DFT results

Calculations on BaLaAgS3 (Pnma, no. 62) with DFT-r2SCAN yield a r2SCAN E_g w/o SOC of 2.17 eV.
With r²SCAN+rVV10 with HSE06 band edges, we obtain for a substitutional P impurity at the Se site in Ge4Se9 (Pca21, no. 29) (4a site, fractional coordinates 0.18, 0.54, 0.81, growth limit where the defect forms most readily) a midgap formation energy of 1.30 eV.
Calculations on δ-NiIn (Pm-3m, no. 221) with DFT-r2SCAN yield a Ni 3d contribution to N(E_F) in states per eV per Ni atom of 0.51, an In 5s contribution to N(E_F) in states per eV per In atom of 0.047 and an In 5p contribution to N(E_F) in states per eV per In atom of 0.24.
With DFT-r2SCAN, we obtain for Ba3Ca4Gd3Lu3NiTe12 (R3) a computed band gap of 0.25 eV.
Calculations on ramsdellite titanium dioxide (Pnma, no. 62) (in the unit cell of ZrO2) with PBEsol+DMFT yield a largest local d moment surviving at long times in the paramagnet of 0.000 μ_B and a largest instantaneous d-electron local moment of 1.167 μ_B.
With PBEsol+DMFT at 600 K with a fixed double counting, we obtain for Ti3Mn3Ge2Si (P-62m, no. 189) (double counting: fixed, bands: pbesol, kelvin: 600) a magnetic-ion character at the poorer band edge in DMFT, set to 0 if gapless or if a wide band determines the gap of 0.00 %.
Calculations on BiHfS3 (Pnma, no. 62) with DFT-HSE06 yield a bandgap calculated with spin–orbit coupling (SOC) of 0.00 eV.
With DFT-r2SCAN, we obtain for Sc2Mg3Ag4 (P-3m1) an ε″ (interband, 3 eV) of 11 and an ε″ (interband, 5 eV) of 7.3.
Calculations on Sr2NiRh3As4 (P-4m2, no. 115) with DFT-r2SCAN yield a real part of the dielectric function at 633 nm of -3.7 and an optical dielectric constant (imaginary part, 633 nm) of 9.6.
Calculations on a film of hexagonal ZnS(10-10) [4H polytype] on cubic AlAs(110) with r²SCAN+rVV10 yield an ideal work of separation (W_sep) of 0.53 J/m², a shortest interatomic distance across the interface of 2.34 Å and an interface dipole of 0.40 eV.
With DFT-r2SCAN, we obtain for Ca2Pd2Cu (C2/c, no. 15) an unscreened free-electron (Drude) plasma energy of 3.98 eV, a smallest principal Drude plasma energy ħω_p of 3.68 eV, a lowest bulk plasmon energy of 7.86 eV, a Q_LSP (−ε′/ε″) at 633 nm of 0.34, a solar absorptance at zero transmittance of 43 % and a light transmittance τ_v of a 10 nm layer of 38 %.
Calculations on TiPt8 (I4/mmm) with DFT-r2SCAN yield a Ti c-axis RMS displacement at 298 K of 0.068 Å, a Ti RMS displacement ⊥ c at 298 K of 0.071 Å, a Pt c-axis RMS displacement at 298 K of 0.064 Å and a Pt RMS displacement ⊥ c at 298 K of 0.064 Å.
With r²SCAN+rVV10, we obtain for Si0.67C0.06N0.07H0.2 glass (density 2.205 g/cm³) (remark: a learned potential made the glass; the alloy has partly unmixed; this method failed its lab check; its conductivities tend to be low) an Allen-Feldman thermal conductivity at 300 K of 0.616 W/mK and a thermal diffusivity (300 K) of 0.351 mm²/s.
With DFT-r2SCAN, we obtain for the (20-21) face of ScRe3Al6B2 (P6/mmm, no. 191) a work function Φ of 4.44 eV.
Calculations on Ag4Au4In (I4/mmm, no. 139) with DFT-r2SCAN yield an interband ε_2 averaged over 800–2500 nm of 35.
Calculations on In2NpCl6 (P42/mnm, no. 136) with r²SCAN+rVV10 shifted to the HSE06 gap yield a refractive index at 589 nm (E ⊥ c) of 2.15 and an index of refraction for c-polarized light (589 nm) of 2.19.
Calculations on Sc3Au2Ga4 (C2/m, no. 12) with DFT-r2SCAN yield an ε″ (interband, 0.5 eV) of 43, an ε″ (interband, 0.75 eV) of 28, an ε″ (interband, 1 eV) of 40, an ε″ (interband, 1.25 eV) of 33, an ε″ (interband, 1.5 eV) of 28 and an ε″ (interband, 2 eV) of 18.
With rev-vdW-DF2, we obtain for TaS2H (R3m, no. 160) an electron effective mass m* of 0.66 m_0.
Calculations on MgCdS2 (P-4m2, no. 115) with DFT-r2SCAN yield a volume of 24.0 Å^3/atom.
Calculations on Fe16Al4Ge3O32 (P1, no. 1) with DFT-HSE06 (remark: the magnetic order is undecided) yield a max. atomic moment of 3.92 μ_B, a spontaneous magnetization of 1.26 T and a magnetic energy difference ΔE = E_other − E_FM (lowest-energy other order) of -40 meV per magnetic atom.
Calculations on ZnAl3 (R-3m, no. 166) with DFT-r2SCAN yield a n(Zn 3d) per atom summed over filled states of 9.9, a Zn 3d-band center vs. E_F (occupied states) of -7.92 eV, a n(Al 3p) per atom summed over filled states of 2.3 and an Al 3p-band center vs. E_F (occupied states) of -4.52 eV.
With DFT-PBEsol, we obtain for LaRuSi3 (I4mm, no. 107) (remark: without LO-TO splitting) a top zone-centre optical mode of 392 cm⁻¹.
Calculations on CuInSSe (I212121) with DFT-r2SCAN (remark: without LO-TO splitting) yield a top zone-centre optical mode of 300 cm⁻¹.
With PET-OMat-S (machine-learned potential), we obtain for VTiSiC3 (P3m1) (at 6 GPa) (remark: without LO-TO splitting) a top zone-centre optical mode of 796 cm⁻¹.